Simulation summary

Calculations on free carriers (electrons) in potassium metaarsenite (KAsO2) (No. 57) with r²SCAN + SOC yield a Seebeck coefficient (1e+18 cm⁻³ doping, 900 K) of -832 μV K⁻¹, a Seebeck coefficient (1e+19 cm⁻³ doping, 900 K) of -634 μV K⁻¹, a Seebeck coefficient (1e+20 cm⁻³ doping, 900 K) of -436 μV K⁻¹ and a Seebeck coefficient (1e+21 cm⁻³ doping, 900 K) of -240 μV K⁻¹.
Calculations on Sr8As2P3 (No. 65) with r²SCAN+rVV10 yield a logarithmic volume derivative of the magnetic moment of 0.45 and an incompressibility K of 38.7 GPa.
With GGA-PBEsol, we obtain for GaAl2As3 (No. 156) ((11-20) biaxial strain, ε = +2.4%) a strain energy of 11.86 meV atom⁻¹ and an average in-plane stress (σ_xx + σ_yy)/2 (tensile > 0) of 3.395 GPa.
Calculations on the hexagonal InGaO3(11-20)/cubic ScF3(110) interface with r²SCAN+rVV10 yield a work of separation (WoS) of 1.27 J/m2, a shortest interatomic distance across the interface of 1.85 Å and an interface dipole (ID) of -2.95 eV.
With r²SCAN, we obtain for YPt3Zn2 (No. 191) a bulk modulus of 165 GPa.
With r²SCAN, we obtain for Sm4N2S3 (No. 12) (remark: 4f levels left out) a density ρ of 5.87 g/cm^3.
Calculations on CdZnAsI (No. 160) with r²SCAN+rVV10 yield a m_e* of 0.14 m_e.
Calculations on dirubidium molybdate (Rb2MoO4) (No. 12) with GW (G0W0@r²SCAN) yield a calculated minimum direct band gap of 7.51 eV, a Z factor at the valence band edge of 0.77, a Z(CBM) of 0.87, a calculated SOC-corrected band gap of 7.36 eV and a calculated minimum direct band gap with spin-orbit coupling of 7.51 eV.
Calculations on the cubic PbTiO3(110)/CaFe2O4-type SrY2O4(001) interface with r²SCAN+rVV10 yield a work of separation (WoS) of 1.74 J/m2, a shortest interatomic distance across the interface of 1.90 Å and an interface dipole (ID) of 0.878 eV.
With PBEsol0, we obtain for C16H4Cl4N4 (No. 2) ((010) biaxial strain, ε = +1%) a calculated bandgap energy of 2.91 eV.
Calculations on Cs3Cd2GeCl9 (No. 164) with r²SCAN+rVV10 yield a m_h* (ab plane) of 0.71 m_e and a c-axis hole effective mass of 0.92 m_e.
Calculations on Li2Sn3Br8 (No. 12) with HSEsol yield a formation energy from the elements of -1.03 eV/atom.
Calculations on a NiSi2/Si(001) Schottky junction, with segregated Zn with r²SCAN yield an interfacial energy σ of 0.49 J/m2.
With r²SCAN with HSE06's shift, we obtain for amorphous Ge19Se47S22Te12 (remark: a learned potential made the glass) a refractive index n at λ = 1550 nm of 2.513.
With r²SCAN+U, we obtain for AlMoO4 (Cmmm) a modulus of rigidity of 130 GPa, a modulus of elasticity in tension of 331 GPa, a Poisson ratio of 0.28, a density ρ of 5.17 g/cm^3, an incompressibility K of 245 GPa and a universal anisotropic index of 1.2.
With vdW-DF3-opt1, we obtain for Cu2CdPbTe4 (No. 121) an electronic DOS in a window of about ±0.2 eV centered on the Fermi energy of 0.280 states/eV per atom.
Calculations on a neutral Mg-on-Si antisite (site 1 of 2) in Mg2Si (P-62m) (54-atom cell, Mg-rich) with MS-PBEl (remark: doubtful: it includes the strain energy of another functional's geometry) yield a formation energy of 1.93 eV.
Calculations on TlNiP3O9 (No. 146) with r²SCAN+U yield an electric field gradient (EFG) V_zz at phosphorus nuclei of -8.20 ×10²¹ V/m² and a phosphorus electric field gradient (EFG) asymmetry parameter of 0.43.
With r²SCAN, we obtain for Cu2GaAlO4 (No. 164) (at T = 300 K) a 50% quantile of the κ_L-weighted phonon frequency distribution for a 100 nm grain size of 173 cm-1 and a 90% quantile of the κ_L-weighted phonon frequency distribution for a 100 nm grain size of 394 cm-1.
With HSE, we obtain for Ba3Ti3O6(BO3)2 (No. 189) a calculated bandgap energy of 3.76 eV.
Calculations on Ca2Ru5Ga9 (No. 139) with r²SCAN yield an electric field gradient (EFG) V_zz at calcium nuclei of -4.55 ×10²¹ V/m², a calcium electric field gradient (EFG) asymmetry parameter of 0.95, an abs(C_Q) for Ca of 4.49 MHz and a highest zero-field quadrupole resonance frequency of the Ca nuclei of 0.869 MHz.
With r²SCAN+U, we obtain for SrCoRuO6 (No. 149) an electron effective mass for density of states calculations of 4.0 m_e, a N_c at 300 K of 2e+20 per cm³, an energy separation to the next conduction band of the same spin of 0.00 eV, an effective mass of holes of 5.3 m_e, a m_h* (DOS) of 5.6 m_e and an effective density of states at the valence band edge at 300 K of 3.3e+20 per cm³.
With r²SCAN+rVV10, we obtain for La2Cu2I (No. 187) a 5d orbital population per La atom (occupied states) of 2.3, an occupied La 5d band centre relative to E_F of -2.15 eV, a 4f orbital population per La atom (occupied states) of 0.2, an occupied La 4f band centre relative to E_F of -1.91 eV, a 3d orbital population per Cu atom (occupied states) of 9.6 and an occupied Cu 3d band centre relative to E_F of -3.33 eV.
With r²SCAN+U, we obtain for CrSiF6 (No. 2) a m*_h (13° off [01−1]) of 14 m_e.